DFT results

[MS1] In5GaPSb5 (Cm, monoclinic), neutral In vacancy (site 5 of 5), vs. pure elements, 36 atoms/cell (remark: doubtful: it includes the strain energy of another functional's geometry): formation enthalpy = 2.23 eV
[r2SCAN] La4MgIr (F-43m, cubic), neutral Ir vacancy, Ir-rich regime: formation enthalpy = 2.74 eV
[r2SCAN] LiBe2BO4 (Pc, monoclinic), neutral O vacancy, O-rich regime: formation enthalpy = 7.40 eV
[HSE06] K2AgCuF6 (I4/mmm, tetragonal), neutral He interstitial, vs. pure elements, 30 atoms/cell (remark: doubtful: it includes the strain energy of another functional's geometry): formation enthalpy = 0.58 eV
[PBEsol] ZrTiTa2Si8 (Amm2, orthorhombic), neutral Si vacancy (next to 4 Si, 2 Ta and 2 Ti), vs. pure elements, 36 atoms/cell (remark: doubtful: it relaxed to a cell whose proportions differ from the given one's by over 8%): formation enthalpy = 0.62 eV
[PBEsol] LiCaAs (P4/nmm), neutral As-on-Li antisite, 24-atom cell, from the pure elements: formation enthalpy = 2.35 eV
[r2SCAN] Ba2Mn3Sb2O2 (I4/mmm, tetragonal), neutral O vacancy, O-rich regime: formation enthalpy = 4.82 eV
[r2SCAN] K(IF5)2(HF2) (I4/mcm, tetragonal), neutral K vacancy, K-rich regime: formation enthalpy = 7.33 eV
[PBEsol] In2SSeTe, neutral In vacancy (5-fold site) in a sheet, vs. pure elements, 35 atoms/cell (remark: doubtful: the cells may differ in a second way, such as a distortion that only some of them made, so their differences needn't come from the stated change): formation enthalpy = 0.04 eV
[r2SCAN] Ba2SrAu (P4/mmm, tetragonal), neutral Au self-interstitial, vs. pure elements, 32 atoms/cell: formation enthalpy = -1.75 eV
[PET-OMat-S (machine-learned potential)] Ga2Al2P3As (P3m1), neutral P-on-Al antisite (next to 4 P), 32-atom cell, from the pure elements: formation enthalpy = 2.71 eV
[r2SCAN] Cs2NaAlF6 (Fm-3m, cubic), neutral antisite Na on the Al sublattice, vs. pure elements, 40 atoms/cell: formation enthalpy = 11.59 eV